Calculated properties

We ran DFT-r2SCAN on In9Cu3Se14 (#1) and found that its cell volume is 735.0 Å³ and its number of formula units Z is 1. We ran DFT-PBEsol on L12 Al3Lu and found that its cell volume (Z = 1) is 72.21 Å³. We ran DFT-PBEsol on Li3PS4 (#121) and found that its cell volume (16 atoms) is 306.2 Å³. When TiCr2Co9 (P4/mmm) is calculated with DFT-HSE06, the cell volume is 123.8 Å³, the number of atoms in the cell is 12 and the volume per atom is 10.32 Å³. When Re16C5N3 (P-6m2) is calculated with DFT-r2SCAN, the cell volume (Z = 1) is 275.3 Å³. When Ni2SO (P4/mmm) is calculated with PW91 (remark: doubtful), the cell volume (4 atoms) is 45.34 Å³. We ran DFT-PBE on ReNbSi (#189) and found that its cell volume is 135.4 Å³, its number of formula units Z is 3 and its volume per atom is 15.04 Å³. We ran PBE+D3 on rock-salt CaTe (#225) and found that its cell volume is 254.2 Å³ and its number of atoms in the cell is 8. We ran SevenNet-0 (machine-learned potential) on CuBa4 (#221) and found that its cell volume (5 atoms) is 254.9 Å³. When VTa3Sb12O32 (#1) is calculated with DFT-r2SCAN, the cell volume (Z = 1) is 631.7 Å³ and the volume per atom is 13.16 Å³. We ran r2SCAN+rVV10 on Ir2YK3Te6 (#12) and found that its cell volume (24 atoms) is 722.2 Å³ and its volume per atom is 30.09 Å³. We ran DFT-r2SCAN on fluorite TiO2 (Fm-3m) and found that its cell volume (Z = 4) is 110.2 Å³ and its volume per atom is 9.180 Å³. We ran DFT-r2SCAN on Pb3Zr5P (#193) and found that its cell volume (Z = 2) is 395.1 Å³. When ordered InAl0.5Ga0.5Se3 (#1) is calculated with DFT-r2SCAN, the cell volume (10 atoms) is 277.4 Å³. We ran DFT-r2SCAN on InSc2N2 (#129) and found that its cell volume (Z = 16) is 1152 Å³. When Ir6TaHf (#123) is calculated with DFT-r2SCAN, the cell volume is 120.4 Å³, the number of formula units Z is 1 and the volume per atom is 15.05 Å³. We ran PET-OMat-S (machine-learned potential) on TiN and found that its cell volume is 76.98 Å³ and its number of atoms in the cell is 8. When TiTaCAl (#160) is calculated with DFT-PBE, the cell volume (hexagonal axes, Z = 3) is 171.9 Å³. When layered CrLiO2 (#166) is calculated with DFT-HSE06, the cell volume (hexagonal axes) is 104.2 Å³ and the number of atoms in the cell is 12. When demicheleite-(Cl) (BiSCl) (#62) is calculated with r2SCAN+rVV10, the cell volume is 308.6 Å³ and the number of formula units Z is 4. When KPdAgAs2 (Cmcm) is calculated with r2SCAN+rVV10, the cell volume (20 atoms) is 440.0 Å³ and the volume per atom is 22.00 Å³. We ran DFT (LDA) on AlZn2LiSe4 (#82) and found that its cell volume is 346.4 Å³ and its number of atoms in the cell is 16. When Ag4Ti (#87) is calculated with DFT-r2SCAN, the cell volume (10 atoms) is 170.0 Å³. When C26H38Cl2N2O4Ru2 (P-1) is calculated with r2SCAN+rVV10, the cell volume is 670.4 Å³ and the number of atoms in the cell is 74.